Simulation summary

r2SCAN shifted to the HSE06 gap run on Na2PdN4O12 (space group P21/c, monoclinic) finished: refractive index at long wavelengths = 1.67, electronic permittivity = 2.80, refractive index at 589 nm = 1.71, birefringence at long wavelengths = 0.079, birefringence at 589 nm = 0.085, Abbe number = 28
r2SCAN+rVV10 shifted to the HSE06 gap run on Np2URb3Se6 (space group C2/m, monoclinic) finished: refractive index at long wavelengths = 2.63, electronic permittivity = 6.93, refractive index at 589 nm = 2.34, birefringence at long wavelengths = 0.729, birefringence at 589 nm = 0.289, onset of direct absorption at 1 per μm = 1.06 eV